Simulation summary

| compound | theory | remark | electron barrier [eV] | hole barrier [eV] |
|---|---|---|---|---|
| Au(100) (Fm-3m)/La2O2Se(01-11) (P-3m1) interface, lattice match 2 | r2SCAN+rVV10 with HSE06 band edges | this method failed a lab check: a barrier's change between two metals on one substrate | 1.84 | 1.43 |